DFT results

Within r²SCAN+U and HSE06, MgCoCr4O8 (F-43m) is found to have an elastic modulus c11 of 265 GPa, an elastic modulus c12 of 157 GPa and an elastic modulus c44 of 95.9 GPa.